cubic GaAs by r²SCANh → formation energy -0.5 eV per atom; vs experimental value: formation enthalpy -17 kcal/mol, or -0.369 eV/atom (298 K)
Ga4Ca3Ge4 (space group Immm) by r2SCAN → avg. Bader charge (Ca) 1.38 e, avg. Bader charge (Ga) -0.09 e, avg. Bader charge (Ge) -0.94 e
NbTa2LaN6 (space group I4/mmm) by r2SCAN → net spin moment 0.0 μ_B/atom
SnZnAsP (space group Cc) by r2SCAN → electron density-of-states effective mass 0.064 m₀, electron effective density of states (Nc) at room temperature 4.1e+17 cm⁻³, energy difference between the first and second conduction bands 0.66 eV, hole eff. mass 0.34 m₀, valence band DOS mass 0.68 m₀, valence-band effective DOS at room temperature 1.4e+19 cm⁻³